Computed values

La2RhCuAs2O2 (space group P-4m2) by r2SCAN => phonon free energy Fph(50 K) 35 meV per atom, phonon free energy Fph(100 K) 31 meV per atom, phonon free energy Fph(200 K) 12 meV per atom, phonon free energy Fph(298 K) -18 meV per atom, phonon free energy Fph(600 K) -150 meV per atom, phonon free energy Fph(1000 K) -384 meV per atom
MgGeP2 (space group I-42d) by PBEsol, with HSE06's band energies => acoustic-phonon contribution to the hole resistivity, to the nearest 5% 10 %, hole transport relaxation time τh 84 fs, hole mobility parallel to the c axis of a uniaxial crystal 430 cm²/(V s), full-matrix-element hole mobility along the axis where it is largest 430 cm²/(V s), magnitude of the Seebeck coefficient at a hole concentration of 10¹⁸ cm⁻³ in that model 340 μV K⁻¹, HSE06 valence-band density-of-states mass 0.44 mₑ
Sc4Ru2PtIn (space group R-3m) by r2SCAN => 5s orbital population per In atom (occupied states) 1.2, DOS-weighted average of E − EF over occupied In 5s states -6.44 eV, 5p orbital population per In atom (occupied states) 2.6, DOS-weighted average of E − EF over occupied In 5p states -2.51 eV
ramsdellite-type TiO2, +1.2% biaxial strain in the (100) plane by r2SCAN => lowest optical phonon frequency at Γ (imaginary shown as negative) 57.26 cm^-1, average high-frequency dielectric constant 5.714, orientationally averaged refractive index in the long-wavelength limit 2.390 [lab value: unstrained TiO2 (anatase, I41/amd): refractive index = 2.55 (powder); unstrained TiO2 (rutile, P42/mnm): electronic permittivity = 7 (single crystal, direction not clearly stated)]
a-SiO2/largely crystalline HfO2 with a layer of (Ra,Ta)Ox, Ra:Ta = 75:25 by r²SCAN with HSE06's opening (remark: a learned potential made the glass) => theoretical slab bandgap 4.552 eV
NbReSi (space group Ima2) by r2SCAN => compression modulus 259 GPa
FeOCl (space group No. 59) by r2SCAN => elastic tensor component C33 16.7 GPa, elastic tensor component C44 6.1 GPa, elastic tensor component C66 54.2 GPa
MgIr3B2 (space group No. 191) by r2SCAN => electric field gradient Vzz at Mg -0.16 ×10²¹ V/m², ηQ(Mg) 0.00, magnitude of the Mg quadrupole coupling constant 0.786 MHz, highest Mg NQR frequency 0.236 MHz, ηQ(B) 0.00